* Zn2SiO4-III (Pnma): r²SCAN electron mass (along b) 0.37 m_e, electron mass (along c) 0.38 m_e, electron mass (along a) 0.40 m_e
* BaNb(PO4)2 (C2/m): r²SCAN electron mass (at 2° from the normal to the ab plane) 20 m_e, electron mass (across that direction) 5.6 m_e
* C<sub>12</sub>H<sub>18</sub>BrN<sub>4</sub>O<sub>3</sub>Re (P-1, No. 2): r2SCAN+rVV10 electron mass (at 13° from [111]) 6.8 m_e, electron mass (at 18° from [10−1]) 8.9 m_e, electron mass (at 22° from [1−11]) 15 m_e
* Li2TeO3 (C2/c): r2SCAN+rVV10 electron mass (along a) 1.4 m_e, electron mass (along b) 1.4 m_e
* Cs<sub>2</sub>SnI<sub>2</sub>Br<sub>4</sub> (I4/mmm, No. 139): r2SCAN+rVV10 electron mass (in the ab plane) 0.38 m_e, electron mass (along c) 0.26 m_e
* K<sub>2</sub>TcI<sub>4</sub>Br<sub>2</sub> (C2/m, No. 12): r2SCAN+rVV10 electron mass (at 5° from the normal to the ab plane) 1.4 m_e, electron mass (at 5° from a) 2.4 m_e, electron mass (along b) 6.4 m_e
* rubidium scandium zirconium sulfide Rb<sub>2</sub>Sc<sub>2</sub>ZrS<sub>6</sub> (C2/m, No. 12): r2SCAN+rVV10 electron mass (along b) 0.60 m_e, electron mass (at 2° from a) 0.67 m_e, electron mass (at 2° from the normal to the ab plane) 1.8 m_e
* Sr<sub>4</sub>BiNTe (I4mm, No. 107): r2SCAN+rVV10 electron mass (in the ab plane) 0.25 m_e, electron mass (along c) 0.96 m_e
* MnFe<sub>2</sub>(PO<sub>4</sub>)<sub>2</sub>·2H<sub>2</sub>O (P-1, No. 2): r2SCAN+U electron mass (at 12° from c) 9.8 m_e, electron mass (at 17° from a) 13 m_e
* radium praseodymium niobium oxide Ra<sub>2</sub>PrNbO<sub>6</sub> (C2/m, No. 12): r²SCAN electron mass (along b) 0.54 m_e, electron mass (at 3° from c) 0.55 m_e, electron mass (at 3° from the normal to the bc plane) 1.2 m_e
* lanthanum copper tungsten oxide LaCuW<sub>2</sub>O<sub>8</sub> (P-1, No. 2): r²SCAN electron mass (at 16° from [1−1−1]) 1.1 m_e, electron mass (at 11° from [01−1]) 1.8 m_e, electron mass (at 14° from the normal to the bc plane) 4.0 m_e
* CaMnO3 (Imma): r2SCAN+U electron mass (along b) 0.35 m_e, electron mass (along c) 0.68 m_e, electron mass (along a) 0.68 m_e
* RbKMnCl6 (P312): r2SCAN+U+rVV10 electron mass (in the ab plane) 13 m_e, electron mass (along c) 5.6 m_e
* zinc rhodium fluoride Zn<sub>2</sub>RhF<sub>8</sub> (C2/m, No. 12): r²SCAN electron mass (at 4° from [10−1]) 18 m_e, electron mass (at 28° from the normal to the ab plane) 23 m_e, electron mass (along b) 29 m_e
* RaVF6 (C2/m): r2SCAN+U electron mass (along b) 10 m_e, electron mass (at 14° from the normal to the bc plane) 11 m_e, electron mass (at 14° from c) 24 m_e
* PrTbO<sub>2</sub>Br<sub>2</sub> (P4mm, No. 99): r2SCAN+rVV10 electron mass (in the ab plane) 0.60 m_e, electron mass (along c) 0.76 m_e
* La3GdZr4O14 (R-3m): r²SCAN electron mass (in the ab plane) 4.0 m_e, electron mass (along c) 4.5 m_e
* Cs<sub>2</sub>SiSeS<sub>2</sub> (C2/m, No. 12): r2SCAN+rVV10 electron mass (at 20° from [101]) 0.79 m_e, electron mass (along b) 2.2 m_e, electron mass (at 2° from [10−1]) 2.5 m_e
* PrNdS<sub>2</sub>F<sub>2</sub> (P4mm, No. 99): r²SCAN electron mass (in the ab plane) 0.31 m_e, electron mass (along c) 0.93 m_e
* thallium calcium plutonium bromide TlCaPuBr<sub>6</sub> (P-31c, No. 163): r2SCAN+rVV10 electron mass (in the ab plane) 47 m_e
* HgF (I4/mmm): r2SCAN+rVV10 electron mass (in the ab plane) 0.95 m_e, electron mass (along c) 0.18 m_e
* Ca5Bi3F (I4/mcm): r2SCAN+rVV10 electron mass (in the ab plane) 0.20 m_e, electron mass (along c) 0.17 m_e
* Sr2HgNpO6 (C2/m): r²SCAN electron mass (along b) 1.3 m_e, electron mass (at 2° from c) 1.3 m_e, electron mass (at 2° from the normal to the bc plane) 6.0 m_e
* monticellite (CaMgSiO4) (Pnma): r²SCAN electron mass (along a) 0.47 m_e, electron mass (along b) 0.47 m_e, electron mass (along c) 0.48 m_e
* MgCo<sub>2</sub>(PO<sub>4</sub>)<sub>2</sub>F<sub>2</sub> (P-1, No. 2): r2SCAN+U electron mass (at 22° from [10−1]) 46 m_e
* lutetium silver scandium oxide LuAg<sub>2</sub>ScO<sub>4</sub> (P-3m1, No. 164): r²SCAN electron mass (in the ab plane) 1.0 m_e, electron mass (along c) 0.31 m_e
* rubidium cerium vanadium oxide Rb<sub>3</sub>CeV<sub>2</sub>O<sub>8</sub> (P-3m1, No. 164): r2SCAN+U electron mass (in the ab plane) 1.5 m_e, electron mass (along c) 3.2 m_e
* strontium silver bromide SrAg<sub>2</sub>Br<sub>4</sub> (C2/m, No. 12): r2SCAN+rVV10 electron mass (along b) 0.27 m_e, electron mass (along c) 0.35 m_e, electron mass (normal to the bc plane) 0.55 m_e
* thallium silver neptunium sulfide Tl<sub>2</sub>Ag<sub>2</sub>NpS<sub>4</sub> (C2/m, No. 12): r²SCAN electron mass (at 16° from the normal to the bc plane) 2.8 m_e, electron mass (along b) 3.1 m_e, electron mass (at 16° from c) 10 m_e
* Fe<sub>5</sub>P<sub>6</sub>TeO<sub>24</sub> (P1, No. 1): r2SCAN+U electron mass (at 21° from the normal to the bc plane) 2.4 m_e, electron mass (at 18° from the normal to the ac plane) 2.5 m_e, electron mass (at 10° from [011]) 3.0 m_e
* NbMoBr6Cl4 (P1): r2SCAN+U+rVV10 electron mass (at 5° from [1−10]) 1.6 m_e, electron mass (at 3° from [110]) 5.1 m_e
* potassium silver neptunium bromide KAgNpBr<sub>6</sub> (P-31c, No. 163): r2SCAN+rVV10 electron mass (in the ab plane) 25 m_e, electron mass (along c) 9.9 m_e